Calculated properties

At the r²SCAN level, the (001) surface of Y2PdAu [P21/m] (ending in Y over Pd) shows a mean tensile surface stress (τ11 + τ22)/2 of 1.2 N/m.

According to HISS, the (010) CdHg2Se3 surface [Cc, monoclinic] (19.5 Å thick film) has a surface electron affinity of 4.9 eV.

According to r²SCAN, K2LaAcO4 [P2/m, monoclinic] has a La-site Vzz of 17.0 ×10²¹ V/m², an asymmetry parameter η of the La EFG tensor of 0.13, an abs(CQ) for La of 84.6 MHz, a highest ν_NQR(La) of 18.1 MHz, an Ac-site Vzz of 45.7 ×10²¹ V/m² and an asymmetry parameter η of the Ac EFG tensor of 0.23.

At the r2SCAN+rVV10 level, AsI3 [R-3, rhombohedral] shows a largest phonon frequency in the Brillouin zone of 215 cm⁻¹, a frequency of the highest longitudinal optical (LO) mode at the Γ point of 215 cm⁻¹, a DOS-weighted average phonon frequency ωav of 89 cm⁻¹, a Debye temperature from the mean phonon frequency of 170 K, a largest phonon band gap of 24 cm⁻¹ and a ZPE of 16.5 meV per atom.

At the r2SCAN+U and HSE06 level, Mn6OF11 [Cm, monoclinic] (remark: signs depend on the cell's orientation) shows an e31 of 0.15 C m⁻², an e32 of -0.04 C m⁻², an e33 of 0.47 C m⁻² and an e35 of 0.06 C m⁻².

According to r2SCAN+rVV10, TaC (100) covered by CoAl (100) has an ideal work of separation of 4.23 J/m², a minimum distance across the interface d_min of 1.89 angstrom and a contact potential difference Φ(CoAl) − Φ(TaC) of 0.637 eV.

At the r2SCAN+rVV10 level, NaPuTeSe [R3m, rhombohedral] shows a Pu-projected spin moment magnitude from a calculation with spin-orbit coupling of 4.68 μB and a net spin magnetic moment including spin–orbit interaction of 4.86 μB per formula unit.

According to r2SCAN+rVV10, K2U3SnS8 [R3m] has a Sn–S nearest-neighbor distance of 2.63 angstrom, a U–S nearest-neighbor distance of 2.63 angstrom and a K–S nearest-neighbor distance of 3.02 angstrom.

According to r2SCAN with hybrid band edges, the amorphous Zr0.9Ti0.1O1.22N0.52/GaN insulator-semiconductor interface (remark: a learned potential made the glass) has a valence band offset (hole barrier) of 0.11 eV.

At the PBEsol level, ZnTe [P63/mmc, hexagonal] shows a DOS near EF (about ±0.2 eV) of 0.288 states/eV per atom, an average vF of 5.646 10⁵ m/s and a total energy with respect to the P63mc structure (form 1) of 255.5 meV per atom.

According to PBEsol, ScInAlN3 [P3m1] (+2% biaxial strain in the (0001) plane) has a cell volume per atom of 11 Å3/atom.

According to HSE06, scheelite-type AgReO4 has an ε∞ of 3.88, a n of 1.97, a birefringence δ of 0.010, an optical reflectivity at photon energies below Eg of 0.107 and an electronic part of the polarisability (αel) of 9.75 Å³ per formula unit.